Calculated properties

compound; symmetry; system; functional; result
KTlNbCl6; P-31c, #163; -; HSE06; maximum absolute site-projected moment within Nb spheres 0.64 μB
BaSrMnSe3; Pnma, #62; -; r2SCAN+rVV10; me* 0.69 m₀
Cu2(HF)2(HF2)F2; C2/c; -; r2SCAN+U; "Cu 3d orbital occupancy per atom 9.5; mean energy of the filled copper 3d states measured from the valence band edge -2.84 eV; H 1s orbital occupancy per atom 0.3; mean energy of the filled hydrogen 1s states measured from the valence band edge -9.88 eV; F 2p orbital occupancy per atom 5.7; mean energy of the filled fluorine 2p states measured from the valence band edge -6.16 eV"
CuTi2O2(PO4)2(100) surface; P21/c, #14; top layer a half-occupied layer of Cu, then O, from the bulk band edges; HSE06; surface electron affinity χ 4.73 eV